First-principles data

Crystal; Space group; Theory; Remark; Result
delafossite copper indium oxide; -; PBEsol; -; cell volume V (hexagonal axes, 12 atoms) 163.8 Å³
AlSiCN; Pmm2; r2SCAN; -; volume of the unit cell (Z = 7) 290.9 Å³
Fe2PtPdNi2; P4/mmm; r2SCAN+rVV10; -; unit-cell volume (Z = 1) 75.51 Å³
La2LuSn2; Immm; SevenNet-l3i5 (machine-learned potential); -; "volume of the conventional unit cell 321.3 Å³; number of atoms in the cell 10; volume per atom 32.13 Å³"
MoCo2Al3; P4/mmm; PBEsol; -; "unit cell volume 74.79 Å³; number of atoms in the cell 6"
zinc monoxide (ZnO); P3m1; PET-MAD-S 1.6 (machine-learned potential); -; "volume of the conventional unit cell 117.9 Å³; number of formula units Z 5; volume per atom 11.79 Å³"
MoNi3; Pmmn; EAM (force field); doubtful: it relaxed to a cell whose proportions differ from the given one's by over 8%; unit cell volume (Z = 2) 95.69 Å³
GaInN2; P3m1; LDA; -; "cell volume V 52.25 Å³; number of formula units Z 1"
ScTeI7; P21/c; r2SCAN+rVV10; -; cell volume V (36 atoms) 1444 Å³
CsAuGeS4; P42/mnm; r2SCAN; -; "unit-cell volume 971.6 Å³; number of formula units Z 4"
boron monophosphide (BP); P-6m2; GFN1-xTB (tight binding); -; "unit cell volume 22.01 Å³; number of atoms in the cell 2"
Cs2H2SSe; P-1; r2SCAN; -; "cell volume 393.4 Å³; number of atoms in the cell 12"
BaRu2O6; P-31m; LAK; -; "unit cell volume 136.3 Å³; number of formula units Z 1; volume per atom 15.15 Å³"
AgCd; P4/mmm; r2SCAN+D3(BJ)-ATM; -; "volume of the conventional unit cell 36.89 Å³; number of atoms in the cell 2"
Zr2BiAs; R-3m; PBEsol; -; "unit-cell volume (hexagonal axes) 271.2 Å³; number of atoms in the cell 12"
RbPdPS4; I4/mcm; r2SCAN+rVV10; -; "volume of the unit cell 802.8 Å³; number of formula units Z 4"
Sc2GeS; R-3m; r2SCAN; -; "unit cell volume (hexagonal axes, Z = 3) 234.2 Å³; volume per atom 19.52 Å³"
Li8CrMn2Si6F6; I4/mmm; r2SCAN; -; cell volume (46 atoms) 465.1 Å³
LuHBrI; P-3m1; r2SCAN+D3(BJ); -; "unit cell volume 185.7 Å³; number of atoms in the cell 8; volume per atom 23.21 Å³"
LiHo2Ni2B6; Cmmm; r2SCAN; -; "conventional cell volume (Z = 2) 233.9 Å³; volume per atom 10.63 Å³"
Ni2Si; Pnma; SevenNet-0 (machine-learned potential); -; volume of the conventional unit cell (12 atoms) 131.3 Å³
1T-tantalum disulphide; -; r2SCAN+D3(BJ); -; volume of the unit cell (3 atoms) 57.95 Å³
KScP2O7; P312; r2SCAN; -; "unit cell volume 147.9 Å³; number of formula units Z 1; volume per atom 13.45 Å³"
BiSb3Te6; Pm; PET-OMat-S+D3(BJ) (machine-learned potential); -; "cell volume (10 atoms) 324.6 Å³; volume per atom 32.46 Å³"
ZrNb4; R-3m; PBEsol; -; "unit cell volume (hexagonal axes) 274.0 Å³; number of atoms in the cell 15"
Mg2WSe5; P21/c; r2SCAN+rVV10; -; unit cell volume (Z = 8) 1462 Å³
YMnC; P42/mmc; PET-OMat-S (machine-learned potential); not the ground state; "cell volume V 97.03 Å³; number of atoms in the cell 6; volume per atom 16.17 Å³"
SrPb4Se5; Immm; r2SCAN+rVV10+SOC; -; "unit-cell volume 583.6 Å³; number of atoms in the cell 20; volume per atom 29.18 Å³"
MgPd4Zn4; I4/mmm; PET-OMat-S (machine-learned potential); -; "unit cell volume 269.8 Å³; number of atoms in the cell 18"
γ'-MoC; P63/mmc; PET-OMat-S (machine-learned potential); -; "unit cell volume 83.57 Å³; number of atoms in the cell 8"
Na9Sb2P; Immm; PBEsol; -; conventional cell volume (24 atoms) 580.7 Å³
lithium nickel dioxide (LiNiO2); P21/c; PBEsol; -; cell volume (8 atoms) 66.47 Å³